DFT-HSE06 predicts that Ga on Zr's site next to Nb on Zr's site in monoclinic ZrO2 (P21/c) has a binding energy of the complex (positive = bound) for (Ga_Zr–Nb_Zr) (q = +1) formed from Ga_Zr (q = 0) + Nb_Zr (q = +1) of 0.15 eV, a binding energy of the complex (positive = bound) for (Ga_Zr–Nb_Zr) (q = 0) formed from Ga_Zr (q = -1) + Nb_Zr (q = +1) of 0.39 eV, a binding energy of the complex (positive = bound) for (Ga_Zr–Nb_Zr) (q = -1) formed from Ga_Zr (q = -1) + Nb_Zr (q = 0) of 0.09 eV and a binding energy of the complex (positive = bound) for (Ga_Zr–Nb_Zr) (q = -2) formed from Ga_Zr (q = -1) + Nb_Zr (q = -1) of -0.09 eV.

DFT-HSE06 gives Lu on Hf's site next to Sc on Hf's site in monoclinic HfO2 (P21/c) (remark: the host may rearrange around Lu_Hf–Sc_Hf(+2); the host may rearrange around Sc_Hf(+1)) a binding energy of the complex (positive = bound) for Fermi level at the host's own trapped hole's level of 0.91 eV.